First-principles data

| formula | space group | system | functional | E_f(q = 0, E_F = E_VBM) [eV] | E_f(q = -1, E_F = E_VBM) [eV] |
|---|---|---|---|---|---|
| GaIn3N4 | Cm | substitutional Mg impurity at the In site, site 2a at 0 0 0, in equilibrium with the phases into which the crystal would decompose | r²SCAN with HSE06 band edges | 1.65 | 1.71 |